Calculated properties

formula & symmetry & theory & remark & result & expt. \\
\hline
PbSnVCl6 & P-31c & r2SCAN+U+rVV10 & - & E_hull 72 meV per atom; calculated density 4.01 g/cm^3; formation energy E_f calculated with spin–orbit coupling (SOC) -1.275 eV atom⁻¹ & - \\
Cs2MnF6 & Fm-3m & r2SCAN+U & - & E_hull 0.0 meV per atom; calculated density 4.03 g/cm^3 & density = 4.068 g/cm³ (K2PtCl6 type, X-ray density) \\
Na3Cr4F12 & R-3 & r2SCAN+U & - & E_hull 49 meV per atom; calculated density 3.38 g/cm^3 & - \\
BaAg2CuV2O8 & P-1 & r2SCAN+U & - & E_hull 11 meV per atom; calculated density 5.62 g/cm^3 & - \\
Sr4N2BrCl & P2/m & r2SCAN meta-GGA & - & E_hull 4 meV per atom; E_coh per atom 4.02 eV atom⁻¹; calculated density 4.31 g/cm^3 & - \\
Cu3Cr4(PO4)6 & P-1 & r2SCAN+U & - & E_hull 4 meV per atom; calculated density 4.06 g/cm^3 & - \\
K2TlBSe3 & P2_1/m & r2SCAN+rVV10 & - & E_hull 13 meV per atom; E_coh per atom 3.50 eV atom⁻¹; calculated density 4.37 g/cm^3; formation energy E_f calculated with spin–orbit coupling (SOC) -0.824 eV atom⁻¹ & - \\
Ba3Pd2ThO9 & P-3m1 & r2SCAN meta-GGA & - & E_hull 66 meV per atom; E_coh per atom 5.33 eV atom⁻¹; calculated density 7.53 g/cm^3; formation energy E_f calculated with spin–orbit coupling (SOC) -2.278 eV atom⁻¹ & - \\
NaIn2UI6 & R3 & r2SCAN+U & - & E_hull 28 meV per atom; calculated density 4.61 g/cm^3 & - \\
NaAgNpBr6 & P-31c & r2SCAN+U & - & E_hull 2 meV per atom; calculated density 4.98 g/cm^3 & - \\
NaTlCuI3 & P2_1/m & r2SCAN+rVV10 & - & E_hull 33 meV per atom; E_coh per atom 2.77 eV atom⁻¹; calculated density 5.52 g/cm^3; formation energy E_f calculated with spin–orbit coupling (SOC) -0.732 eV atom⁻¹ & - \\
Rb2KGaAs2 & Ibam & r2SCAN+rVV10 & - & E_hull 0.0 meV per atom; E_coh per atom 2.55 eV atom⁻¹; calculated density 3.70 g/cm^3 & - \\
SrCaCl2F2 & P4/nmm & r2SCAN meta-GGA & - & E_hull 11 meV per atom; E_coh per atom 4.93 eV atom⁻¹; calculated density 3.55 g/cm^3 & - \\
Ho(SO4)(OH) & P2_1/c & r2SCAN meta-GGA & 4f levels left out & E_hull 0.0 meV per atom; calculated density 5.31 g/cm^3 & - \\
PdSiF6 & R-3 & r2SCAN meta-GGA & - & E_hull 0.0 meV per atom; E_coh per atom 4.41 eV atom⁻¹; calculated density 4.43 g/cm^3 & - \\
Rb3BaPu2O9 & Cm & r2SCAN meta-GGA & - & E_hull 52 meV per atom; E_coh per atom 4.91 eV atom⁻¹; calculated density 6.39 g/cm^3; formation energy E_f calculated with spin–orbit coupling (SOC) -2.560 eV atom⁻¹ & - \\
BiCo2GaS6 & P2_1/m & r2SCAN meta-GGA & - & E_hull 63 meV per atom; E_coh per atom 3.74 eV atom⁻¹; calculated density 5.24 g/cm^3; formation energy E_f calculated with spin–orbit coupling (SOC) -0.479 eV atom⁻¹ & - \\
Rb2Pu3VO12 & P1 & r2SCAN meta-GGA & - & E_hull 92 meV per atom; E_coh per atom 5.39 eV atom⁻¹; calculated density 5.75 g/cm^3; formation energy E_f calculated with spin–orbit coupling (SOC) -2.677 eV atom⁻¹ & - \\
Na3PaU2N6 & C2/m & r2SCAN meta-GGA & - & E_hull 0.0 meV per atom; E_coh per atom 5.43 eV atom⁻¹; calculated density 7.81 g/cm^3; formation energy E_f calculated with spin–orbit coupling (SOC) -1.362 eV atom⁻¹ & - \\
TlCaGeCl5 & C2/c & r2SCAN+rVV10 & - & E_hull 78 meV per atom; E_coh per atom 3.56 eV atom⁻¹; calculated density 3.44 g/cm^3; formation energy E_f calculated with spin–orbit coupling (SOC) -1.639 eV atom⁻¹ & - \\
RbCe2(PO4)3 & R-3c & r2SCAN meta-GGA & - & E_hull 0.0 meV per atom; E_coh per atom 5.85 eV atom⁻¹; calculated density 3.53 g/cm^3 & - \\
Ag2MnCl4 & I-42m & r2SCAN+U+rVV10 & - & E_hull 96 meV per atom; calculated density 3.83 g/cm^3 & - \\
AuSc3O6 & P-1 & r2SCAN meta-GGA & - & E_hull 20 meV per atom; E_coh per atom 6.17 eV atom⁻¹; calculated density 6.20 g/cm^3; formation energy E_f calculated with spin–orbit coupling (SOC) -2.925 eV atom⁻¹ & - \\
Na4CuPd3O8 & C2/m & r2SCAN meta-GGA & - & E_hull 32 meV per atom; E_coh per atom 3.80 eV atom⁻¹; calculated density 5.43 g/cm^3 & - \\